First-principles data

At the hybrid DFT (HSE06) level, monoclinic MnFeSi2 (100) (P2_1, No. 4) (film thickness 13.3 Å) shows a calculated band gap of 0.0 eV. According to hybrid DFT (HSE06), Sc4C3 (R-3m) has a calculated band gap of 0.3 eV. At the hybrid DFT (HSE06) level, orthorhombic Na2SnBr4 (Cmmm, No. 65) shows a calculated band gap of 3.4 eV. At the hybrid DFT (HSE06) level, hexagonal SrNi3Au2 (P6/mmm, No. 191) shows a calculated band gap of 0.0 eV.